First-principles data

crystal & system & method & remark & vertical charge transition level above the VBM, charge 0 to -1 [eV] & E$_C$ − E$_t$, vertical transition 0 → -1 [eV] & vertical charge transition level above the VBM, charge -1 to 0 [eV] & E$_C$ − E$_t$, vertical transition -1 → 0 [eV] \\
\hline
amorphous Si2N2O & Si on N's site, mean over sites & DFT-HSE06 & this method missed its lab check in oxides; a learned potential made the glass & 3.17 & 1.52 & 1.27 & 3.52 \\